| formula | symmetry | theory | remark | result |
|---|---|---|---|---|
| Cs4SnPb3Br12 | I4/m | HSE06 | - | volume of the unit cell 1636 Å³; number of atoms in the cell 40 |
| Ga₅Ni₂Pt₂Ru | P4mm | PBEsol | - | unit cell volume (10 atoms) 133.1 Å³; volume per atom 13.31 Å³ |
| KNbS2 | P63/mmc | r2SCAN+rVV10 | - | unit cell volume 158.5 Å³; number of atoms in the cell 8; volume per atom 19.81 Å³ |
| PdRh | P3̄m1 | rSCAN | - | unit cell volume (Z = 2) 57.91 Å³ |
| CI3F3Si | C2/m | r2SCAN+D3(BJ)+SOC | - | cell volume 940.9 Å³; number of atoms in the cell 32; volume per atom 29.40 Å³ |
| PtAl | R-3m | PET-OMat-S (machine-learned potential) | - | unit cell volume (hexagonal axes, Z = 3) 91.22 Å³ |
| Ga₅P₄Sb | Cm | r2SCAN | - | cell volume V (20 atoms) 435.0 Å³; volume per atom 21.75 Å³ |
| Cu₃Ti | Pm3̄m | LDA | doubtful | cell volume (Z = 1) 49.40 Å³; volume per atom 12.35 Å³ |
| TaTiHfN₃ | P3m1 | WC | - | unit cell volume 63.00 Å³; number of formula units Z 1 |
| In₄SbPBi₂ | I4̄ | r2SCAN+rVV10 | - | conventional cell volume 536.2 Å³; number of formula units Z 2; volume per atom 33.51 Å³ |
| AlMo₂TiC₂ | P6₃/mmc | r2SCAN | - | conventional cell volume 144.8 Å³; number of formula units Z 2 |
| Ni₃Mn | I4/mmm | r2SCAN | - | unit-cell volume 179.2 Å³; number of atoms in the cell 16 |
| CuAlWNb | Pmm2 | r2SCAN | - | unit cell volume 60.85 Å³; number of formula units Z 1 |
| VTa₂Ra₃O₉ | P3̄m1 | r2SCAN+U | - | unit cell volume 214.5 Å³; number of formula units Z 1 |
| HfScO | P4/nmm | vdW-DF3-opt2 | - | cell volume V 87.95 Å³; number of formula units Z 2 |
| CoVTa | Amm2 | r2SCAN | - | unit cell volume (24 atoms) 330.7 Å³ |